Calculated properties

1. Mg6Pd2Zn in P-3m1: r2SCAN unscreened free-carrier plasma energy ħω_p 6.38 eV, minimum principal-axis bare plasma energy ħω_p,min 5.33 eV, position of the lowest plasmon resonance 12.18 eV, quasi-static Q_LSPR (−ε1/ε2) at 633 nm 0.87, opaque-surface solar absorptance α_sol 24 %, luminous transmittance of a 10 nm thick film 24 %
2. Ba2S2Se2Zr in I4/mmm: HSE06 with spin–orbit coupling undoped electrical conductivity over relaxation time along the a axis at 600 K 0.00050 ×10¹⁸ per Ω m s, undoped electrical conductivity over relaxation time along the a axis at 900 K 0.029 ×10¹⁸ per Ω m s, undoped electrical conductivity over relaxation time along the c axis at 600 K 0.00016 ×10¹⁸ per Ω m s, undoped electrical conductivity over relaxation time along the c axis at 900 K 0.0065 ×10¹⁸ per Ω m s